Computed values

We ran SevenNet-0 (machine-learned potential) on CuPdScY [F-43m] and found that its Hill-averaged shear modulus G<sub>H</sub> is 12.74 GPa, its VRH-averaged elastic modulus E is 36.38 GPa, its second-order elastic constant C<sub>11</sub> is 104.5 GPa, its second-order elastic constant C<sub>12</sub> is 73.80 GPa, its second-order elastic constant C<sub>44</sub> is 11.24 GPa and its ν (Hill average) is 0.428.
We ran SevenNet-0 (machine-learned potential) on Zr<sub>8</sub>TeSe<sub>2</sub>S [Cm] (1/1 SL) and found that its Hill-averaged shear modulus G<sub>H</sub> is 29.20 GPa, its VRH-averaged elastic modulus E is 80.58 GPa, its largest normal-mode wavenumber at the simulation cell's Brillouin-zone center is 260.8 cm-1, its ν (Hill average) is 0.380, its longitudinal acoustic velocity (polycrystalline average) is 4.802 km s⁻¹ and its isotropic aggregate V<sub>S</sub> is 2.115 km s⁻¹.
When Au<sub>7</sub>Co [I4/mmm] is calculated with EAM (force field) (remark: doubtful), the Hill-averaged shear modulus G<sub>H</sub> is 35.00 GPa, the VRH-averaged elastic modulus E is 98.44 GPa, the ν (Hill average) is 0.406, the longitudinal acoustic velocity (polycrystalline average) is 3.476 km s⁻¹, the isotropic aggregate V<sub>S</sub> is 1.381 km s⁻¹ and the Debye temperature derived from elastic moduli is 183.8 K.
When Cu<sub>4</sub>ICl<sub>3</sub> [P-43m] is calculated with SevenNet-0 (machine-learned potential), the Hill-averaged shear modulus G<sub>H</sub> is 10.09 GPa, the VRH-averaged elastic modulus E is 28.48 GPa, the largest normal-mode wavenumber at the simulation cell's Brillouin-zone center is 220.5 cm-1, the CuI–CuCl mixing energy (F-43m endmembers as reference) is 13.10 meV/atom, the ν (Hill average) is 0.412 and the longitudinal acoustic velocity (polycrystalline average) is 3.800 km s⁻¹.
When NiRbSe<sub>2</sub> [I-4m2] is calculated with PET-OMat-S (machine-learned potential), the Hill-averaged shear modulus G<sub>H</sub> is 17.67 GPa, the VRH-averaged elastic modulus E is 45.14 GPa, the second-order elastic constant C<sub>11</sub> is 70.67 GPa, the second-order elastic constant C<sub>12</sub> is 18.37 GPa, the second-order elastic constant C<sub>13</sub> is 24.96 GPa and the second-order elastic constant C<sub>33</sub> is 37.42 GPa.
When OsTaP [Pnma] is calculated with PET-MAD-S 1.6 (machine-learned potential), the Hill-averaged shear modulus G<sub>H</sub> is 101.5 GPa, the VRH-averaged elastic modulus E is 267.8 GPa, the ν (Hill average) is 0.320, the longitudinal acoustic velocity (polycrystalline average) is 4.952 km s⁻¹, the isotropic aggregate V<sub>S</sub> is 2.549 km s⁻¹ and the Debye temperature derived from elastic moduli is 350.5 K.
We ran GGA-PBEsol on CaNaAsO<sub>4</sub> [I-4] and found that its Hill-averaged shear modulus G<sub>H</sub> is 14.04 GPa, its VRH-averaged elastic modulus E is 37.19 GPa, its second-order elastic constant C<sub>11</sub> is 44.25 GPa, its second-order elastic constant C<sub>12</sub> is 27.89 GPa and its second-order elastic constant C<sub>13</sub> is 27.47 GPa.
We ran GGA-PBEsol on Sn<sub>3</sub>ZnPb<sub>2</sub>Se<sub>6</sub> [C2/m] and found that its Hill-averaged shear modulus G<sub>H</sub> is 19.23 GPa, its VRH-averaged elastic modulus E is 50.24 GPa, its ν (Hill average) is 0.307, its longitudinal acoustic velocity (polycrystalline average) is 3.150 km s⁻¹, its isotropic aggregate V<sub>S</sub> is 1.664 km s⁻¹ and its Debye temperature derived from elastic moduli is 186.7 K.
When Ga<sub>2</sub>Ti<sub>6</sub>N [Fm-3m] is calculated with MACE-MPA-0 (machine-learned potential) (remark: doubtful: the cell is unstable against strain in DFT), the Hill-averaged shear modulus G<sub>H</sub> is 52.16 GPa, the VRH-averaged elastic modulus E is 138.8 GPa, the second-order elastic constant C<sub>11</sub> is 163.4 GPa, the second-order elastic constant C<sub>12</sub> is 123.6 GPa, the second-order elastic constant C<sub>44</sub> is 97.17 GPa and the ν (Hill average) is 0.331.
When Zr<sub>4</sub>Si<sub>5</sub>Ge<sub>3</sub> [Cm] is calculated with SevenNet-l3i5 (machine-learned potential), the Hill-averaged shear modulus G<sub>H</sub> is 60.05 GPa, the VRH-averaged elastic modulus E is 153.4 GPa, the largest normal-mode wavenumber at the simulation cell's Brillouin-zone center is 394.0 cm-1, the ZrSi<sub>2</sub>–ZrGe<sub>2</sub> mixing energy (Cmcm endmembers as reference) is 29.42 meV/atom, the ν (Hill average) is 0.278 and the longitudinal acoustic velocity (polycrystalline average) is 5.836 km s⁻¹.
When Mg<sub>3</sub>BN<sub>3</sub> [P4/mmm] (under 5 GPa) is calculated with r²SCAN, the Hill-averaged shear modulus G<sub>H</sub> is 57.27 GPa, the VRH-averaged elastic modulus E is 152.0 GPa, the second-order elastic constant C<sub>11</sub> is 333.3 GPa, the second-order elastic constant C<sub>12</sub> is 35.72 GPa and the second-order elastic constant C<sub>13</sub> is 64.30 GPa.
We ran PET-OMat-S (machine-learned potential) on NiPd<sub>5</sub>Mn<sub>6</sub> [Immm] (remark: not the ground state) and found that its Hill-averaged shear modulus G<sub>H</sub> is 37.08 GPa, its VRH-averaged elastic modulus E is 100.6 GPa, its ν (Hill average) is 0.357, its longitudinal acoustic velocity (polycrystalline average) is 4.388 km s⁻¹, its isotropic aggregate V<sub>S</sub> is 2.069 km s⁻¹ and its Debye temperature derived from elastic moduli is 283.0 K.
When AgAl2S3Br [Cm] is calculated with PET-OMAD-S (machine-learned potential), the Hill-averaged shear modulus G<sub>H</sub> is 16.02 GPa, the VRH-averaged elastic modulus E is 41.61 GPa, the largest normal-mode wavenumber at the simulation cell's Brillouin-zone center is 459.2 cm-1, the ν (Hill average) is 0.299, the longitudinal acoustic velocity (polycrystalline average) is 4.009 km s⁻¹ and the isotropic aggregate V<sub>S</sub> is 2.148 km s⁻¹.
When Al<sub>2</sub>InNSb<sub>2</sub> [Cm] is calculated with PET-OMat-S (machine-learned potential), the Hill-averaged shear modulus G<sub>H</sub> is 19.61 GPa, the VRH-averaged elastic modulus E is 49.88 GPa, the ν (Hill average) is 0.272, the longitudinal acoustic velocity (polycrystalline average) is 3.543 km s⁻¹, the isotropic aggregate V<sub>S</sub> is 1.984 km s⁻¹ and the Debye temperature derived from elastic moduli is 228.9 K.
We ran MACE-MPA-0 (machine-learned potential) on SnTa<sub>3</sub>C [Cmcm] and found that its Hill-averaged shear modulus G<sub>H</sub> is 70.15 GPa, its VRH-averaged elastic modulus E is 186.5 GPa, its ν (Hill average) is 0.329, its longitudinal acoustic velocity (polycrystalline average) is 4.441 km s⁻¹, its isotropic aggregate V<sub>S</sub> is 2.241 km s⁻¹ and its Debye temperature derived from elastic moduli is 296.8 K.
When Ga4TeSe2S [P3m1] is calculated with SevenNet-l3i5+D3(BJ) (machine-learned potential), the Hill-averaged shear modulus G<sub>H</sub> is 10.92 GPa, the VRH-averaged elastic modulus E is 29.07 GPa, the second-order elastic constant C<sub>11</sub> is 62.41 GPa, the second-order elastic constant C<sub>12</sub> is 27.39 GPa, the second-order elastic constant C<sub>13</sub> is 13.88 GPa and the second-order elastic constant C<sub>33</sub> is 37.11 GPa.
When SnPbSSe [P2/m] is calculated with GAM, the Hill-averaged shear modulus G<sub>H</sub> is 25.95 GPa, the VRH-averaged elastic modulus E is 64.43 GPa, the ν (Hill average) is 0.241, the longitudinal acoustic velocity (polycrystalline average) is 3.531 km s⁻¹ and the isotropic aggregate V<sub>S</sub> is 2.062 km s⁻¹.
We ran MACE-MPA-0 (machine-learned potential) on ZrTi2N3 [R32] and found that its Hill-averaged shear modulus G<sub>H</sub> is 154.7 GPa, its VRH-averaged elastic modulus E is 385.1 GPa, its second-order elastic constant C<sub>11</sub> is 489.8 GPa, its second-order elastic constant C<sub>12</sub> is 140.7 GPa, its second-order elastic constant C<sub>13</sub> is 112.8 GPa and its second-order elastic constant C<sub>33</sub> is 553.8 GPa.
We ran GGA-PBEsol on BeKP [P-6m2] and found that its Hill-averaged shear modulus G<sub>H</sub> is 36.43 GPa, its VRH-averaged elastic modulus E is 87.42 GPa, its second-order elastic constant C<sub>11</sub> is 140.7 GPa, its second-order elastic constant C<sub>12</sub> is 33.12 GPa and its second-order elastic constant C<sub>13</sub> is 8.20 GPa.
We ran r2SCAN+D3(BJ) on GaHgTeI [P3m1] and found that its Hill-averaged shear modulus G<sub>H</sub> is 12.39 GPa, its VRH-averaged elastic modulus E is 31.22 GPa, its second-order elastic constant C<sub>11</sub> is 55.70 GPa, its second-order elastic constant C<sub>12</sub> is 15.01 GPa, its second-order elastic constant C<sub>13</sub> is 9.88 GPa and its second-order elastic constant C<sub>33</sub> is 27.27 GPa.
We ran MACE-MPA-0 (machine-learned potential) on HfZn<sub>2</sub>O<sub>4</sub> [Cmmm] and found that its Hill-averaged shear modulus G<sub>H</sub> is 50.63 GPa, its VRH-averaged elastic modulus E is 137.2 GPa, its ν (Hill average) is 0.355, its longitudinal acoustic velocity (polycrystalline average) is 5.589 km s⁻¹, its isotropic aggregate V<sub>S</sub> is 2.647 km s⁻¹ and its Debye temperature derived from elastic moduli is 384.6 K.
We ran MACE-MPA-0 (machine-learned potential) on ZnRh<sub>4</sub>La<sub>2</sub>Ge<sub>3</sub> [P-4m2] and found that its Hill-averaged shear modulus G<sub>H</sub> is 30.98 GPa, its VRH-averaged elastic modulus E is 84.87 GPa, its second-order elastic constant C<sub>11</sub> is 148.6 GPa, its second-order elastic constant C<sub>12</sub> is 66.79 GPa, its second-order elastic constant C<sub>13</sub> is 102.1 GPa and its second-order elastic constant C<sub>33</sub> is 153.8 GPa.
We ran PET-OMAD-S (machine-learned potential) on Ga<sub>4</sub>AuAgLa<sub>4</sub> [Cm] and found that its Hill-averaged shear modulus G<sub>H</sub> is 29.05 GPa, its VRH-averaged elastic modulus E is 75.43 GPa, its ν (Hill average) is 0.298, its longitudinal acoustic velocity (polycrystalline average) is 3.570 km s⁻¹, its isotropic aggregate V<sub>S</sub> is 1.914 km s⁻¹ and its Debye temperature derived from elastic moduli is 221.1 K.
When BaSrCd3Hg [R3m] is calculated with PET-OMAD-S (machine-learned potential), the Hill-averaged shear modulus G<sub>H</sub> is 17.14 GPa, the VRH-averaged elastic modulus E is 44.08 GPa, the largest normal-mode wavenumber at the simulation cell's Brillouin-zone center is 131.0 cm-1, the BaSrHg<sub>4</sub>–BaSrCd<sub>4</sub> mixing energy (F-43m endmembers as reference) is -9.248 meV/atom, the ν (Hill average) is 0.286 and the longitudinal acoustic velocity (polycrystalline average) is 2.733 km s⁻¹.
When Hg2Pd3 [C2/m] is calculated with MACE-MPA-0 (machine-learned potential), the Hill-averaged shear modulus G<sub>H</sub> is 29.18 GPa, the VRH-averaged elastic modulus E is 80.60 GPa, the ν (Hill average) is 0.381, the longitudinal acoustic velocity (polycrystalline average) is 3.340 km s⁻¹, the isotropic aggregate V<sub>S</sub> is 1.464 km s⁻¹ and the Debye temperature derived from elastic moduli is 189.3 K.
When Ni<sub>5</sub>MoTaW [Cm] is calculated with PET-OMat-S (machine-learned potential), the Hill-averaged shear modulus G<sub>H</sub> is 36.30 GPa, the VRH-averaged elastic modulus E is 103.3 GPa, the ν (Hill average) is 0.423, the longitudinal acoustic velocity (polycrystalline average) is 4.742 km s⁻¹, the isotropic aggregate V<sub>S</sub> is 1.728 km s⁻¹ and the Debye temperature derived from elastic moduli is 249.2 K.
We ran CHGNet 0.3.0 (machine-learned potential) on VNiO<sub>4</sub> [Imma] and found that its Hill-averaged shear modulus G<sub>H</sub> is 34.97 GPa, its VRH-averaged elastic modulus E is 91.78 GPa, its ν (Hill average) is 0.312, its longitudinal acoustic velocity (polycrystalline average) is 5.247 km s⁻¹, its isotropic aggregate V<sub>S</sub> is 2.741 km s⁻¹ and its Debye temperature derived from elastic moduli is 419.3 K.
We ran SevenNet-l3i5 (machine-learned potential) on K2GeF6 [Fm-3m] and found that its Hill-averaged shear modulus G<sub>H</sub> is 9.27 GPa, its VRH-averaged elastic modulus E is 23.76 GPa, its ν (Hill average) is 0.281, its longitudinal acoustic velocity (polycrystalline average) is 3.188 km s⁻¹, its isotropic aggregate V<sub>S</sub> is 1.760 km s⁻¹ and its Debye temperature derived from elastic moduli is 230.2 K.
We ran GGA-PBEsol on AgNa<sub>2</sub>Br<sub>3</sub> [Immm] and found that its Hill-averaged shear modulus G<sub>H</sub> is 11.42 GPa, its VRH-averaged elastic modulus E is 30.22 GPa, its ν (Hill average) is 0.323, its longitudinal acoustic velocity (polycrystalline average) is 3.156 km s⁻¹ and its isotropic aggregate V<sub>S</sub> is 1.613 km s⁻¹.
When PtGe3S4Se2Te2 [P1] is calculated with rVV10, the Hill-averaged shear modulus G<sub>H</sub> is 18.67 GPa, the VRH-averaged elastic modulus E is 48.37 GPa and the ν (Hill average) is 0.295.
We ran GGA-PBEsol on Zn<sub>3</sub>MgPo<sub>4</sub> [P-43m] and found that its Hill-averaged shear modulus G<sub>H</sub> is 14.74 GPa, its VRH-averaged elastic modulus E is 39.29 GPa, its second-order elastic constant C<sub>11</sub> is 51.93 GPa, its second-order elastic constant C<sub>12</sub> is 32.60 GPa, its second-order elastic constant C<sub>44</sub> is 19.57 GPa and its ν (Hill average) is 0.332.
When SnZn<sub>4</sub>SiO<sub>8</sub> [I-4] is calculated with rigid-ion Morse (force field), the Hill-averaged shear modulus G<sub>H</sub> is 33.06 GPa, the VRH-averaged elastic modulus E is 90.89 GPa, the largest normal-mode wavenumber at the simulation cell's Brillouin-zone center is 846.2 cm-1, the ν (Hill average) is 0.375, the longitudinal acoustic velocity (polycrystalline average) is 5.666 km s⁻¹ and the isotropic aggregate V<sub>S</sub> is 2.536 km s⁻¹.